First-principles data

At the HSE06+D3(BJ) level, monoclinic TiZr₃SeTe₇ (Pm, No. 6) shows a volume of the conventional unit cell of 317.2 Å³ and a number of formula units Z of 1.
At the r2SCAN meta-GGA level, Rh3Ru (Pm-3m) shows a unit cell volume (Z = 1) of 54.62 Å³.